DFT results

- AgAl5Se8 in P-42m, p-type carriers: r2SCAN + SOC Seebeck coefficient α for a doping density of 1e+18/cm³ at 300 K 632 μV K⁻¹, Seebeck coefficient α for a doping density of 1e+19/cm³ at 300 K 434 μV K⁻¹, Seebeck coefficient α for a doping density of 1e+20/cm³ at 300 K 235 μV K⁻¹, Seebeck coefficient α for a doping density of 1e+21/cm³ at 300 K 58 μV K⁻¹
- Ni2Sc2O7 in Fd-3m, electrons in the conduction band: r2SCAN+U + SOC (remark: The undoped crystal's own electrons and holes change the coefficient by 10 μV/K or more up to 10¹⁹ per cm³ at 900 K, and the second set's often at heavier doping and lower temperature too. Those values hang on the gap, and on giving electrons and holes the same relaxation time. HSE06 gives these bands a gap of 1.99 eV) Seebeck coefficient α for a doping density of 1e+18/cm³ at 300 K -552 μV K⁻¹, Seebeck coefficient α for a doping density of 1e+19/cm³ at 300 K -355 μV K⁻¹, Seebeck coefficient α for a doping density of 1e+20/cm³ at 300 K -169 μV K⁻¹, Seebeck coefficient α for a doping density of 1e+21/cm³ at 300 K -49 μV K⁻¹
- GeO in Pmn21, electrons: r2SCAN + SOC Seebeck coefficient α for a doping density of 1e+18/cm³ at 300 K -514 μV K⁻¹, Seebeck coefficient α for a doping density of 1e+19/cm³ at 300 K -320 μV K⁻¹, Seebeck coefficient α for a doping density of 1e+20/cm³ at 300 K -146 μV K⁻¹, Seebeck coefficient α for a doping density of 1e+21/cm³ at 300 K -36 μV K⁻¹
- Fe2P-type BaI2, p-type carriers: HSE06 + SOC Seebeck coefficient α for a doping density of 1e+18/cm³ at 300 K 597 μV K⁻¹, Seebeck coefficient α for a doping density of 1e+19/cm³ at 300 K 400 μV K⁻¹, Seebeck coefficient α for a doping density of 1e+20/cm³ at 300 K 215 μV K⁻¹, Seebeck coefficient α for a doping density of 1e+21/cm³ at 300 K 60 μV K⁻¹